compound	space group	system	method	remark	result
MnTeS	P2/m	-	r2SCAN+rVV10	-	Te local moment -0.20 Bohr magnetons; S local moment -0.12 Bohr magnetons
orthorhombic Ca₂PdF₆	#64	for T = 600 K	DFT-r2SCAN	-	50% thermal conductivity accumulation frequency at 100 nm grain size 71 cm-1; 90% thermal conductivity accumulation frequency at 100 nm grain size 227 cm-1
orthorhombic ZrPd₆Al₅	#65	-	DFT-r2SCAN	-	Zr-4d N(E_F) per eV per Zr atom 0.88; Pd-4d N(E_F) per eV per Pd atom 0.19; Al-3p N(E_F) per eV per Al atom 0.28
orthorhombic Ca₄Pt₄ZnCd	#47	1/1 superlattice	DFT-r2SCAN	-	mean interatomic distance between cadmium and its 4 nearest neighbouring atoms 2.689 Å
tetragonal V₄MoMn₅	#123	-	DFT-r2SCAN	-	lattice parameter along the a axis 2.870 Å; lattice parameter c 14.47 Å; crystallographic density D_x 8.000 g cm⁻³; mean distance to the closest neighbouring atom 2.482 Å; shortest interatomic distance 2.472 Å
MgHgI2	-	(11-20) film, about 8 Å thick (on the ordered crystal's own axes), with Br for the outermost I	HSE06+D3(BJ)	-	E_vac − E_CBM 2.80 eV
tetragonal CaCo₂SiSn	#107	-	HISS	-	lowest optical phonon frequency at Γ (imaginary shown as negative) 168.2 cm-1
P4̄m2 AlInP₂ (100) [zincblende (110)] on F4̄3m ZnSe (110)	-	-	r2SCAN+rVV10	-	work of separation W_sep 1.66 J/m²; shortest nearest-neighbour distance across the interface 2.31 Å; interface dipole 0.135 eV
ZrTi3Pd2	P4mm	-	DFT-r2SCAN	-	Zr-site V_zz -1.80 ×10²¹ V/m²; Zr quadrupolar asymmetry parameter η_Q 0.00; absolute value of eQV_zz/h at the zirconium nucleus 7.66 MHz; highest nuclear quadrupole resonance frequency of zirconium 2.30 MHz
amorphous Al64Zn36 oxide	-	-	r2SCAN with HSE06's shift	a learned potential made the glass	refractive index n at λ = 633 nm 1.750
monoclinic Sr₂Co₂As₂N	#12	-	DFT-r2SCAN	-	elastic tensor component C44 44.2 GPa; elastic tensor component C55 39.3 GPa; elastic tensor component C66 37.2 GPa; elastic tensor component C15 -1.9 GPa; elastic tensor component C25 14.9 GPa; elastic tensor component C35 -12.6 GPa
Nd4S3Br6	C2/c	at 300 K	r2SCAN+rVV10	-	phonon thermal conductivity (κ_ph) 0.62 W m-1 K-1; k_L (no isotope scattering) 0.62 W m-1 K-1; lattice thermal conductivity κ_L for 100 nm grains 0.59 W m-1 K-1; lattice thermal diffusivity 0.43 mm²/s; C_V 1.43 MJ/(m³ K); heat-capacity-weighted anharmonic linewidth-to-frequency ratio in percent 4.6
orthorhombic SrZrSe₃	#62	-	r2SCAN+rVV10	-	a-axis hole effective mass 0.29 m_0; m*_h,b 0.42 m_0; hole effective mass along [001] 1.3 m_0
HfNi2Zn	P4/mmm	-	DFT-r2SCAN	-	Debye temperature from elastic constants 314.3 K
monoclinic K₂Be₂Si₃O₉	#14	-	DFT-r2SCAN	-	elastic tensor component C11 133 GPa; elastic tensor component C12 46.9 GPa; elastic tensor component C13 57.6 GPa; elastic tensor component C22 150 GPa; elastic tensor component C23 37.5 GPa; elastic tensor component C33 151 GPa
Nb3Mo3Al2	R32	-	DFT-r2SCAN	-	bulk modulus K 199 GPa
orthorhombic Y₂Cu₃Al	#69	-	DFT-r2SCAN	-	width of the photon-energy range with hyperbolic dispersion 0.00 eV; interband ε_2 averaged over 800–2500 nm 39
Tl2SnS3	C2/m	-	r2SCAN and r2SCAN+rVV10	-	optical dielectric constant 7.57; refractive index n 2.75; Δn 0.102; electronic zero-frequency reflectivity R(0) 0.218; electronic polarizability 26.7 Å³ per formula unit; highest infrared-active longitudinal optical mode frequency 380 cm-1
2-MnP₄	-	O_P defect, site multiplicity 2, Wyckoff letter i, coordinates 0.3, 0.65, 0.42	r2SCAN with HSE06 band edges	further charges may be stable	N_unpaired (q = 0) 1; N_unpaired (q = -3) 2
Eu3(BO3)2	C2/c	at 300 K	DFT-r2SCAN	-	wavenumber below which vibrational modes carry 50% of the heat current 45 cm-1; wavenumber below which vibrational modes carry 90% of the heat current 109 cm-1
trigonal ZrSe₂	#164	temperature: 600, bands: hse06, carriers: electrons, doping: 19	AMSET without the carriers' screening of phonons (r2SCAN's bands fitted to HSE06's, with spin-orbit coupling)	-	n-type Seebeck coefficient S (10¹⁹ cm⁻³, 600 K, AMSET) -415 μV/K; peak n-type thermoelectric power factor S²σ at 600 K from AMSET 22.4 μW/(cm K²); n-type PF_max at 600 K (AMSET, best axis) 33.5 μW/(cm K²); n-type power factor anisotropy at 600 K (AMSET, best-axis peak over worst-axis value at the same doping) 24.9; peak dimensionless figure of merit for electron carriers at 600 K with an assumed phonon thermal conductivity κ_ph 0.66
CsLuS2	R-3m	at 300 K	r2SCAN+rVV10	-	phonon thermal conductivity (κ_ph) 4.3 W m-1 K-1; k_L (no isotope scattering) 4.3 W m-1 K-1; lattice thermal conductivity κ_L for 100 nm grains 3.0 W m-1 K-1; lattice thermal diffusivity 3.0 mm²/s; C_V 1.43 MJ/(m³ K); heat-capacity-weighted anharmonic linewidth-to-frequency ratio in percent 1.6
Pt5InSb	P4/mmm	-	DFT-r2SCAN	-	bulk modulus K 195 GPa
GdSc5TeO12	P1	-	MACE-MPA-0 (machine-learned potential)	-	bulk modulus K 151 GPa